First-principles data

HfTiI6 (No. 12) by r2SCAN+U+rVV10 → unit cell volume 609.9 Å³, number of atoms in the cell 16
Al4CSO3 (Cmc21) by MACE-MPA-0+D3(BJ) (machine-learned potential) → unit cell volume 478.3 Å³, number of atoms in the cell 36
B2 AuZn by PBEsol → unit cell volume 30.66 Å³, number of formula units Z 1
Rb2KMgCl5 (P4/mmm) by r2SCAN+rVV10 → unit cell volume (Z = 1) 264.5 Å³
NiAs-type AlP (P63/mmc) by MACE-MPA-0 (machine-learned potential) → unit cell volume (4 atoms) 64.80 Å³
moncheite (PtTe2) by LDA → unit cell volume 70.44 Å³, number of atoms in the cell 3, volume per atom 23.48 Å³
In4Al2B2SbAs7 (No. 8) by PBEsol → unit cell volume (32 atoms) 752.1 Å³
RbTlCu2H4 (No. 216) by r2SCAN → unit cell volume 451.2 Å³, number of formula units Z 4
L10 NiFe (No. 123) by MACE-MPA-0 (machine-learned potential) → unit cell volume (2 atoms) 22.77 Å³
CdZn3S4 (No. 156) by r2SCAN+D3(BJ) → unit cell volume (8 atoms) 164.8 Å³
MoRu2Zn (No. 225) by r2SCAN → unit cell volume (16 atoms) 223.9 Å³, volume per atom 13.99 Å³
In3Ga2As2Sb3 (No. 160) by PBE+D3 → unit cell volume (hexagonal axes) 933.3 Å³, number of formula units Z 3, volume per atom 31.11 Å³
CaPb3Te4 (No. 221) by PET-OMAD-S (machine-learned potential) → unit cell volume 264.1 Å³, number of formula units Z 1
Fe5Co6Ge (No. 71) by r2SCAN → unit cell volume (Z = 2) 277.0 Å³, volume per atom 11.54 Å³
In2GaAl3N6 (Cm) by PET-OMat-S (machine-learned potential) → unit cell volume (24 atoms) 299.1 Å³
Li2Ir (No. 191) by r2SCAN+rVV10 → unit cell volume 39.15 Å³, number of formula units Z 1, volume per atom 13.05 Å³